Simulation summary

At the r2SCAN level, Y5Cu2Bi [I4/mcm] shows a field gradient Vzz (Cu) of 2.49 ×10²¹ V/m², a field gradient's asymmetry (Cu) of 0.02, a quadrupole coupling size (Cu) of 13.2 MHz, a highest NQR line (Cu) of 6.61 MHz, a field gradient Vzz (Bi) of -9.41 ×10²¹ V/m² and a field gradient's asymmetry (Bi) of 0.00.